First-principles data

Ir2La3Si4 (C2/m) | DFT-r2SCAN | shear modulus of elasticity: 43.8 GPa | elastic modulus (E): 115 GPa | Poisson ratio (ν): 0.31 | density ρ: 7.67 g cm⁻³ | bulk modulus under hydrostatic loading: 99.1 GPa | Ranganathan–Ostoja-Starzewski anisotropy index: 0.44
SrMg3Al8 (P3m1) | DFT-r2SCAN | shear modulus of elasticity: 29.1 GPa | elastic modulus (E): 75.3 GPa | Poisson ratio (ν): 0.29 | density ρ: 2.64 g cm⁻³ | bulk modulus under hydrostatic loading: 60.9 GPa | Ranganathan–Ostoja-Starzewski anisotropy index: 0.10
MgLa2P2 (P4/mbm) | DFT-r2SCAN | shear modulus of elasticity: 44.5 GPa | elastic modulus (E): 110 GPa | Poisson ratio (ν): 0.24 | density ρ: 4.95 g cm⁻³ | bulk modulus under hydrostatic loading: 68.9 GPa | Ranganathan–Ostoja-Starzewski anisotropy index: 0.15
Au3Ga2Bi (Pmmn) | DFT-r2SCAN | shear modulus of elasticity: 25.2 GPa | elastic modulus (E): 68.7 GPa | Poisson ratio (ν): 0.36 | density ρ: 12.5 g cm⁻³ | bulk modulus under hydrostatic loading: 78.5 GPa | Ranganathan–Ostoja-Starzewski anisotropy index: 1.3